At the optB88-vdW level, GeO (Pmn21) shows a volume per atom of 16.8 A^3/atom.